{"formula": "glassy Si₀.₅₈Y₀.₃₅Al₀.₀₇O₁.₀₉N₀.₄₇", "xc": "a learned potential", "density [g/cm³]": 3.688, "number density [atoms/nm³]": 77.509, "mean coordination of the cations": 4.930}
{"formula": "tetragonal CrPd₃", "sg": "I4/mmm", "xc": "r²SCAN", "volume [Å³/atom]": 14.7}
{"formula": "TiAu4Zn", "sg": "C2/m", "xc": "r²SCAN", "wavelength (dip in reflectance) [nm]": 460, "reflectance (dip in reflectance) [%]": 46}
{"formula": "monoclinic CsK₃Au₂Bi₂", "sg": "Pm", "xc": "MACE-MPA-0 (machine-learned potential)", "remark": "doubtful: it relaxed to a cell whose proportions differ from the given one's by over 8%", "shear modulus (Hill average) [GPa]": 6.10, "Young's modulus (Hill average) [GPa]": 16.21, "Poisson's ratio (Hill average)": 0.329, "longitudinal speed of sound in a polycrystal [km/s]": 2.060, "transverse speed of sound in a polycrystal [km/s]": 1.040, "elastic Debye temperature [K]": 102.3}